DFT results

- Na₃UCl₇ in P1: r2SCAN+U magnetic moment 0.2 μB per atom
- Y8SnAs3Te4 in R-3m: r2SCAN+rVV10 interband ε2 (0.5 eV) 3.6, interband ε2 (0.75 eV) 1.7, interband ε2 (1 eV) 2.7, interband ε2 (1.25 eV) 3.4, interband ε2 (1.5 eV) 6.0, interband ε2 (2 eV) 6.6